Computed values

r2SCAN+U shifted to the HSE06 gap gives Li2AgUCl8 in P-1 a refractive index at 589 nm in a direction 35° from the b axis of 1.81, a refractive index at 589 nm for light polarized at 45° to a of 1.85 and a principal refractive index at 589 nm (axis inclined 4° to c) of 2.17.